| compound | symmetry | theory | result |
|---|---|---|---|
| NaTaF6 | #87 | r2SCAN0 | cell volume V (Z = 2) 284.0 Å³ |
| GeScInSe4 | I-4m2 | PBEsol | cell volume V (14 atoms) 327.8 Å³; volume per atom 23.42 Å³ |
| FeNi | #166 | PBEsol | cell volume V (hexagonal axes) 64.51 Å³; number of formula units Z 3 |
| GaAl4BSb6 | #156 | HSEsol | cell volume V (Z = 1) 321.7 Å³ |
| Cr2WF8 | P-1 | r2SCAN+U | cell volume V 143.1 Å³; number of atoms in the cell 11; volume per atom 13.01 Å³ |
| Mg2CdSeS2 | #36 | r2SCAN+rVV10 | cell volume V 584.9 Å³; number of formula units Z 4 |
| MgIn | #12 | r²SCAN | cell volume V (8 atoms) 185.2 Å³ |
| CaCuAg | P-6m2 | r²SCAN | cell volume V 64.23 Å³; number of formula units Z 1 |
| Y5ScWO12 | #1 | r2SCAN+rVV10 | cell volume V 248.4 Å³; number of formula units Z 1 |
| LaScCS | #160 | HSE06 | cell volume V (hexagonal axes, Z = 3) 229.0 Å³; volume per atom 19.08 Å³ |
| Au4AgSn | C2/m | PET-MAD-S 1.6 (machine-learned potential) | cell volume V 223.0 Å³; number of formula units Z 2 |
| VS | P-6m2 | PET-OMAD-S (machine-learned potential) | cell volume V (Z = 1) 25.40 Å³; volume per atom 12.70 Å³ |